SrCu2Si in R-3m / r²SCAN / unit cell volume (hexagonal axes, 12 atoms): 234.5 Å³ / volume per atom: 19.54 Å³
ScAgGa in Imm2 / r²SCAN / unit cell volume (12 atoms): 221.8 Å³
ZnSnPSb in Cc / r²SCAN / unit cell volume (16 atoms): 426.9 Å³ / volume per atom: 26.68 Å³
LaLiIn$_5$ in P4/mmm / HSE / unit cell volume (Z = 1): 177.9 Å³
In$_2$Si in C2/m / r²SCAN / unit cell volume: 2401 Å³ / number of formula units Z: 32
CdPO2Cl in P21/m / GGA-PBEsol / unit cell volume: 160.1 Å³ / number of formula units Z: 2
KH$_2$BrCl$_2$ in Imm2 / r²SCAN+rVV10 / unit cell volume: 286.3 Å³ / number of formula units Z: 2
CaPd2SiAs in I4mm / r²SCAN+rVV10 / unit cell volume: 178.3 Å³ / number of formula units Z: 2
Na$_2$GaPuBr$_6$ in R3 / r²SCAN+rVV10 / unit cell volume (hexagonal axes, Z = 3): 954.3 Å³
monoclinic indium monoselenide / PET-OMat-S+D3(BJ) (machine-learned potential) / unit cell volume: 201.8 Å³ / number of atoms in the cell: 8
WPN$_3$ in P31m / r²SCAN / unit cell volume: 199.2 Å³ / number of atoms in the cell: 20 / volume per atom: 9.960 Å³
cesium tantalate (CsTaO$_3$) in P4mm / r²SCAN / unit cell volume: 90.35 Å³ / number of formula units Z: 1 / volume per atom: 18.07 Å³
AsSeCl in P2$_1$/m / MACE-MPA-0+D3(BJ) (machine-learned potential) / unit cell volume (Z = 2): 152.5 Å³
Al$_3$NbO$_6$ in P6$_3$/mmc / r²SCAN+rVV10 / unit cell volume: 190.8 Å³ / number of atoms in the cell: 20
NbAg3 in P4/nmm / r²SCAN+SOC / unit cell volume (8 atoms): 141.8 Å³
Pd$_6$Ga in R$\bar{3}$ / HSE / unit cell volume (hexagonal axes): 314.6 Å³ / number of atoms in the cell: 21
ReNi$_5$Al in P4/mmm / r²SCAN / unit cell volume (7 atoms): 86.46 Å³ / volume per atom: 12.35 Å³
ordered Zr$_3$Sn$_{0.5}$Si$_{0.5}$ in Pm$\bar{3}$ / SevenNet-l3i5 (machine-learned potential) / unit cell volume: 167.4 Å³ / number of atoms in the cell: 8
tetragonal Cs2TiI4Cl2 in #139 / r²SCAN+rVV10 / unit cell volume (18 atoms): 686.2 Å³
Ga2Al3 in Immm / SevenNet-0 (machine-learned potential) (remark: doubtful: it relaxed to a cell whose proportions differ from the given one's by over 8%) / unit cell volume: 172.7 Å³ / number of formula units Z: 2 / volume per atom: 17.27 Å³
Co$_8$B$_3$C in C2/m / r²SCAN / unit cell volume: 218.0 Å³ / number of atoms in the cell: 24
UO$_2$H$_2$ in R$\bar{3}$m / r²SCAN+D3(BJ) / unit cell volume (hexagonal axes, 15 atoms): 221.8 Å³
strontium carbonate (SrCO$_3$) in R3m / GAM / unit cell volume (hexagonal axes): 203.3 Å³ / number of formula units Z: 3
cubic germanium monosulfide in Fm$\bar{3}$m / r²SCAN / unit cell volume (8 atoms): 156.9 Å³
Sr$_2$MgH$_6$ in P$\bar{3}$m1 / r²SCAN / unit cell volume (Z = 1): 108.5 Å³
uranium disilicide (USi$_2$) in P6/mmm / r²SCAN (remark: doubtful: the cell's symmetry or starting geometry may have kept it from a lower structure) / unit cell volume: 48.62 Å³ / number of formula units Z: 1
Sc$_2$PtPdBi$_2$ in R3m / SevenNet-0 (machine-learned potential) / unit cell volume (hexagonal axes, 18 atoms): 417.5 Å³
Li$_3$Cu$_{13}$ in Amm2 / r²SCAN / unit cell volume: 369.9 Å³ / number of formula units Z: 2 / volume per atom: 11.56 Å³
Li$_3$HgBi$_2$ in P4/mmm / r²SCAN+rVV10 / unit cell volume: 128.3 Å³ / number of formula units Z: 1
rhombohedral Sb in R-3m / GGA-PBEsol / unit cell volume (hexagonal axes): 179.2 Å³ / number of atoms in the cell: 6
Na$_3$VSeS$_3$ in Cc / r²SCAN / unit cell volume (32 atoms): 725.4 Å³
CuAlGeSe$_4$ in I$\bar{4}$ / r²SCAN / unit cell volume (14 atoms): 327.9 Å³